* tetragonal Th₅Ge₄As (#87): r²SCAN plasma frequency 2.77 eV, square root of the mean-square Fermi velocity 5.09 ×10⁵ m/s, electrical resistivity times electron MFP 32.9 ×10⁻¹⁶ Ω m², lowest Drude plasma frequency 2.73 eV, maximum Drude plasma frequency 2.85 eV, ρ × λ (best axis) 30.5 ×10⁻¹⁶ Ω m²